{"formula": "tetragonal SrGaAlSe4", "sg": "P4/nbm, tetragonal", "case": "electrons in the conduction band", "xc": "HSE06+SOC", "thermoelectric power at 900 K and a carrier density of 1e+18 cm⁻³ [uV/K]": -513, "thermoelectric power at 900 K and a carrier density of 1e+19 cm⁻³ [uV/K]": -318, "thermoelectric power at 900 K and a carrier density of 1e+20 cm⁻³ [uV/K]": -153}
{"formula": "tetragonal SrLa2Pt2", "sg": "P4/mbm, tetragonal", "xc": "r²SCAN", "bare Drude plasma energy [eV]": 2.80, "lowest of the three principal unscreened plasma energies [eV]": 2.71, "lowest volume plasmon energy Ep [eV]": 10.66, "−Re(ε)/Im(ε) at a wavelength of 633 nm": 0.40, "opaque-surface solar absorptance α_sol [%]": 44, "visible light transmittance of a 10 nm film [%]": 40}
{"formula": "hexagonal Ti4GeN3", "sg": "P63/mmc, hexagonal", "xc": "anisotropic Eliashberg theory in r2SCAN", "anisotropic Eliashberg Tc with the r2SCAN functional (incl. SOC correction, if any) [K]": 3.9}
{"formula": "rhombohedral Ac2H4Se", "sg": "R-3m, rhombohedral", "xc": "r2SCAN+SOC", "energy separation of the spin-split valence bands [meV]": 0.00, "spin-splitting coefficient αVB [eV Å]": 0.00, "spin-orbit-induced spin splitting in the conduction band [meV]": 0.00, "spin-splitting coefficient α for conduction electrons [eV Å]": 0.00}
{"formula": "monoclinic K2TlPaS4", "sg": "P2/m, monoclinic", "xc": "r2SCAN+rVV10", "electron effective mass m* [m₀]": 9.90}
{"formula": "HfSiS–1L-α-In2Se3 (tetrahedral In down) interface", "xc": "r2SCAN+rVV10 with HSE06 band edges", "remark": "this method failed a lab check: a barrier's change between two contacts, against spectra", "electron Schottky barrier [eV]": 0.662, "hole Schottky barrier [eV]": 0.876}
{"formula": "tetragonal NiPd9Pt2", "sg": "P4/mmm, tetragonal", "xc": "r²SCAN", "Ni-site μ_spin magnitude (incl. SOC) [Bohr magnetons]": 1.15, "Pt-site μ_spin magnitude (incl. SOC) [Bohr magnetons]": 0.32, "total spin moment M_spin with spin–orbit coupling (SOC) [μB per formula unit]": 4.58}
{"formula": "orthorhombic Sc2Ni2Pb", "sg": "Immm, orthorhombic", "xc": "optB88-vdW", "remark": "doubtful: it includes the strain energy of another functional's geometry", "formation energy [eV/atom]": -0.44}